Calculated properties

Crystal & Space group & Method & Result \\
\hline
MgO & Fm-3m & r2SCAN & band edge's slope at 300 K (conduction edge at a fixed lattice) -0.25 meV/K; band edge's zero point shift (conduction edge at a fixed lattice) -231 meV; band edge's shift at 300 K (conduction edge at a fixed lattice) -263 meV \\
Ga3AlO6 & R-3 & r2SCAN & band edge's slope at 300 K (valence edge at a fixed lattice) 0.35 meV/K; band edge's zero point shift (valence edge at a fixed lattice) 331 meV; band edge's shift at 300 K (valence edge at a fixed lattice) 380 meV \\
c-hafnium(IV) nitride & - & r2SCAN & band edge's slope at 300 K (valence edge at a fixed lattice) -0.03 meV/K; band edge's zero point shift (valence edge at a fixed lattice) 61 meV; band edge's shift at 300 K (valence edge at a fixed lattice) 49 meV \\
pyroxene-type GaBiO$_{3}$ & - & r2SCAN & band edge's slope at 300 K (valence edge at a fixed lattice) 0.33 meV/K; band edge's zero point shift (valence edge at a fixed lattice) 183 meV; band edge's shift at 300 K (valence edge at a fixed lattice) 240 meV \\
CuYOSe & P4/nmm & r2SCAN & band edge's slope at 300 K (valence edge at a fixed lattice) 0.09 meV/K; band edge's zero point shift (valence edge at a fixed lattice) 67 meV; band edge's shift at 300 K (valence edge at a fixed lattice) 76 meV \\